- CuScTe2 [I-42d]: GGA-PBEsol unit cell volume (Z = 4) 469.8 Å³
- cubic Pd<sub>2</sub>TiIn [Fm-3m]: optB86b-vdW unit cell volume (16 atoms) 262.2 Å³, volume per atom 16.39 Å³
- hexagonal Gd<sub>3</sub>Co<sub>11</sub>Si<sub>4</sub> [P6/mmm]: PBE+U unit cell volume (18 atoms) 250.6 Å³
- Ag7Ni3 [C2/m]: N12 unit cell volume (20 atoms) 301.4 Å³
- Nb2NSe2 [R-3m]: r2SCAN+rVV10 unit cell volume (hexagonal axes) 260.4 Å³, number of atoms in the cell 15, volume per atom 17.36 Å³
- tetragonal NbN [I4<sub>1</sub>md]: r2SCAN+rVV10 unit cell volume 86.55 Å³, number of formula units Z 4
- tetragonal Th<sub>2</sub>SbN<sub>2</sub> [I4/mmm]: r2SCAN meta-GGA unit cell volume 228.1 Å³, number of atoms in the cell 10
- trigonal Eu(OH)<sub>2</sub> [P-3m1]: r2SCAN+rVV10 unit cell volume (5 atoms) 60.85 Å³, volume per atom 12.17 Å³